DFT results

[DFT (PBEsol)] gamma-MoC [P-6m2], at 10 GPa: mean density of states in a window of roughly ±0.2 eV centred on EF = 0.202 states/eV per atom, average electron speed at the Fermi level = 5.901 10⁵ m/s, arithmetic mean of the Voigt and Reuss shear moduli = 273.0 GPa, Hill-averaged Young's modulus = 671.7 GPa, elastic modulus C11 = 709.6 GPa, elastic modulus C12 = 262.8 GPa
[RPBE] W2VN3 [P-6m2]: mean density of states in a window of roughly ±0.2 eV centred on EF = 0.510 states/eV per atom